First-principles data

compound	symmetry	system	method	Ru Mössbauer isomer shift with respect to ruthenium metal [mm/s]	Ru Mössbauer quadrupole coupling constant e²qQ [mm/s]	EFG tensor eigenvalue V<sub>zz</sub> for Ru [×10²¹ V/m²]	quadrupole asymmetry parameter for ruthenium
TiRuPtCu	Pmmm	99Ru Mössbauer spectrum	r2SCAN meta-GGA	-0.22	-0.60	-7.77	0.52
CaRu2GaC	Cmcm	99Ru Mössbauer spectrum	r2SCAN meta-GGA	-0.13	0.33	4.23	0.60
MgRu<sub>2</sub>Si<sub>2</sub>	I4/mmm	Mössbauer signal from 99Ru nuclei	r2SCAN meta-GGA	-0.32	0.68	8.72	0.00
B<sub>4</sub>Ru<sub>4</sub>Sc	I4<sub>1</sub>/acd	Mössbauer signal from 99Ru nuclei	r2SCAN meta-GGA	-0.20	-0.48	-6.18	0.70